Computed values

crystal	symmetry	system	theory	remark	result
Ca2ScTaO6	P21/c	-	HSE06	-	electronic permittivity 4.02; refractive index 2.00; birefringence 0.015; reflectance below the gap 0.112; electronic polarisability 14.6 Å³ per formula unit
orthorhombic Ba5(BO3)3(CN)	C222_1	-	r2SCAN	-	hole mass (along a) 2.1 m_e; hole mass (along b) 4.2 m_e; hole mass (along c) 7.4 m_e
monoclinic BiInSeS2	P2_1/m	electrons in the conduction band	HSE06+SOC	-	Seebeck coefficient at 300 K (doping 1e+18 per cm³) -395 μV/K; Seebeck coefficient at 300 K (doping 1e+19 per cm³) -208 μV/K; Seebeck coefficient at 300 K (doping 1e+20 per cm³) -80 μV/K; Seebeck coefficient at 300 K (doping 1e+21 per cm³) -9 μV/K
orthorhombic MoO3(100) with a cubic Fe(110) overlayer	-	-	r2SCAN+rVV10 with HSE06 band edges	this method failed a lab check: a barrier's change between two metals on one substrate	electron barrier 0.164 eV; hole barrier 3.04 eV